Simulation summary

Calculations on Cu7Ag (C2/m, no. 12) with r²SCAN yield an elastic stiffness C11 of 184 GPa, an elastic stiffness C12 of 139 GPa, an elastic stiffness C13 of 129 GPa, an elastic stiffness C22 of 222 GPa, an elastic stiffness C23 of 100 GPa and an elastic stiffness C33 of 221 GPa.
With r2SCAN + SOC, we obtain for BaZn2Sb2 (Pnma) (remark: The undoped crystal's own electrons and holes change the coefficient by 10 μV/K or more up to 10¹⁹ per cm³ at 300 K, up to 10²⁰ at 600 K and up to 10²⁰ at 900 K, and the second set's often at heavier doping and lower temperature too. Those values, of which some even have their sign reversed, hang on the overlap, and on giving electrons and holes the same relaxation time. r2SCAN can close a real gap. HSE06 gives these bands a gap of 0.05 eV) an intrinsic σ/τ along c at room temperature of 1.1 ×10¹⁸ per Ω m s, an intrinsic σ/τ along c at 600 K of 2.4 ×10¹⁸ per Ω m s and an intrinsic σ/τ along c at 900 K of 4.2 ×10¹⁸ per Ω m s.
With r2SCAN+rVV10, we obtain for C14H12O3 (P-1, no. 2) a hole effective mass mh* at 29° from the b* axis of 6.9 m_0 and a hole band mass in a direction inclined at 26° to [100] of 19 m_0.
Calculations on Co3In2S2 (R-3m) with r²SCAN yield a relative change in cell parameter a (%) for a relative volume change of 1% of 0.30 and a percent c-axis strain at 1% volumetric strain of 0.39.
Calculations on Ga-site Al (Al_Ga) (site 2 of 7) in InGa7N8 (Pm, no. 6) (substituted fraction x = 1/14) with HSE06 yield a ΔE_sub of -1.8 eV.
Calculations on Hf3VCo4 (P4/mmm, no. 123) (ε_biax = +1% in the (001) plane) with PBEsol yield an εzz (z normal to the (001) plane) of -1.127 %.
With r²SCAN, we obtain for Ag3NSeO3 (R3c, no. 161) a convex hull distance ΔE_hull of 327 meV atom⁻¹, a cohesive energy of the solid of 3.15 eV/atom and a mass per unit volume of 6.46 g/cm³.
Calculations on AgCuZnSiSe4 (I-4, no. 82) with r2SCAN+D4 yield an atomic volume of 22 A^3/atom.
Calculations on NiRh3Pt (C2/m, no. 12) with r²SCAN yield a magnetic polarization J of 0.34 T and a spin polarisation at the Fermi level of -5 %.
With r²SCAN, we obtain for SrNiGe2 (Cmcm, no. 63) a pressure coefficient dω/dp of the highest optical phonon of 4.5 cm-1/GPa, a Grüneisen constant of the highest-frequency vibration of 1.42, a lowest mode Grüneisen parameter γi, excluding modes below 50 cm-1 of 0.9 and a B of 76 GPa.
With r2SCAN+U shifted to the HSE06 gap, we obtain for MnTiO4 (P2/c) a direct absorption edge (α = 1 μm⁻¹) of 3.09 eV, a computed absorption onset relative to the band gap of 0.12 eV, a direct absorption edge (α = 10 μm⁻¹) of 3.19 eV, an absorption coefficient at 589 nm from direct transitions of 0.00 per μm and a theoretical maximum power conversion efficiency of a 0.5 μm thick solar cell from direct absorption of 3.4 %.
With r²SCAN, we obtain for YMg2Co (P-1) a heat of formation of 0.0 eV/atom.
With rVV10, we obtain for ZrTi2Se6 (R-3, no. 148) (remark: without LO-TO splitting) a highest optical phonon frequency at Γ of 262 cm^-1.
Calculations on Mn on Ca's site in Ca5SeS4 (C2/m) (site 4i at 0.4 0 0.6, in the growth that favours it most) with r2SCAN with HSE06 band edges yield a formation energy (charge -1, Fermi level at VBM) of 3.89 eV.
With r²SCAN, we obtain for ScMg2Zr4 (Cmmm, no. 65) a Sc magnetic moment of 0.29 μ_B.
Calculations on La4ZnAg2Ga (R-3m, no. 166) with SevenNet-l3i5 (machine-learned potential) yield a frequency of the lowest Γ-point optical mode (negative values denote imaginary frequencies) of 38.48 cm^-1.